Computed values

r²SCAN gives Hf$_{6}$GeBi$_{2}$ (P$\bar{6}$2m) a reflectance dip wavelength of 410 nm and a reflectivity at the dip of 33 %. r²SCAN predicts that Mg3Pt12Ga (P4/mmm) has a reflectance dip wavelength of 650 nm and a reflectivity at the dip of 59 %. r2SCAN+rVV10 predicts that CaBi2Cu2O4Se2 (I4/mmm) has a reflectance dip wavelength of 740 nm and a reflectivity at the dip of 4 %. r²SCAN gives Hf3Zn4Al2 (C2/m) a reflectance dip wavelength of 420 nm and a reflectivity at the dip of 43 %. r²SCAN predicts that Co$_{2}$SnP (Pmmn) has a reflectance dip wavelength of 440 nm and a reflectivity at the dip of 41 %. r²SCAN gives Er$_{5}$Ni$_{2}$Te$_{2}$ (Cmcm) a reflectance dip wavelength of 400 nm and a reflectivity at the dip of 35 %. r²SCAN predicts that TmPtSn (P$\bar{6}$2m) has a reflectance dip wavelength of 440 nm and a reflectivity at the dip of 40 %. r²SCAN predicts that ScZr$_{3}$Ir$_{2}$ (Pmc2$_{1}$) has a reflectance dip wavelength of 490 nm and a reflectivity at the dip of 43 %. r²SCAN gives Sc$_{4}$InN$_{3}$ (P6$_{3}$/mmc) a reflectance dip wavelength of 440 nm and a reflectivity at the dip of 26 %. r²SCAN predicts that Mg$_{2}$CuAg (P4/mmm) has a reflectance dip wavelength of 690 nm and a reflectivity at the dip of 70 %. r2SCAN+rVV10 predicts that CsH$_{2}$Te (Cmcm) has a reflectance dip wavelength of 690 nm and a reflectivity at the dip of 9 %. r²SCAN predicts that Co$_{2}$NbIn (P4/mmm) has a reflectance dip wavelength of 400 nm and a reflectivity at the dip of 50 %. r²SCAN gives Mn2NbGa (P4/mmm) a reflectance dip wavelength of 530 nm and a reflectivity at the dip of 47 %. r²SCAN gives Sc$_{4}$C$_{2}$AsS (P$\bar{6}$m2) a reflectance dip wavelength of 720 nm and a reflectivity at the dip of 38 %. r²SCAN gives Ni$_{3}$RuAl$_{4}$ (P4/mmm) a reflectance dip wavelength of 660 nm and a reflectivity at the dip of 46 %. r²SCAN gives ZrTa$_{6}$C$_{3}$S$_{6}$ (C2/m) a reflectance dip wavelength of 440 nm and a reflectivity at the dip of 30 %.